## C10H10MnN8O6 (#2)
r²SCAN+rVV10 results
total magnetic moment per atom: 0.1 Bohr magnetons per atom

## AlGaCuAgTe4 (#82)
HSE06 results
total magnetic moment per atom: 0.0 Bohr magnetons per atom

## Ag6GeF12 (#148)
r2SCAN results
total magnetic moment per atom: 0.1 Bohr magnetons per atom

## PdScTb (#141)
r2SCAN results
remark: 4f moments left out
total magnetic moment per atom: 0.0 Bohr magnetons per atom